## ordered Al0.5In0.5GaS2Se [P1, no. 1]
r2SCAN+D3(BJ) results
electron effective mass: 0.24 m_e